Computed values

Ni4Cu9Al11 (space group Cmmm) by r2SCAN -> plasma energy 4.36 eV, Fermi-surface rms average of vF 6.34 ×10⁵ m/s, ρ0λ product 17.6 ×10⁻¹⁶ Ω m², min. plasma freq. 3.80 eV, ħω_p (max) 4.93 eV, ρ × λ (best axis) 14.0 ×10⁻¹⁶ Ω m²
Y3Zn2Al (space group P-3m1) by r2SCAN -> plasma energy 3.03 eV, Fermi-surface rms average of vF 3.27 ×10⁵ m/s, ρ0λ product 19.8 ×10⁻¹⁶ Ω m², min. plasma freq. 2.96 eV, ħω_p (max) 3.15 eV, ρ × λ (best axis) 18.8 ×10⁻¹⁶ Ω m²
orthorhombic Ca12Zn5In (space group Immm, No. 71) by r2SCAN -> plasma energy 2.31 eV, Fermi-surface rms average of vF 3.13 ×10⁵ m/s, ρ0λ product 31.4 ×10⁻¹⁶ Ω m², min. plasma freq. 1.97 eV, ħω_p (max) 2.52 eV, ρ × λ (best axis) 26.6 ×10⁻¹⁶ Ω m²
orthorhombic CoRuRh2 (space group Pmmm, No. 47) by r2SCAN -> plasma energy 5.15 eV, Fermi-surface rms average of vF 3.64 ×10⁵ m/s, ρ0λ product 7.39 ×10⁻¹⁶ Ω m², min. plasma freq. 3.96 eV, ħω_p (max) 6.66 eV, ρ × λ (best axis) 4.87 ×10⁻¹⁶ Ω m²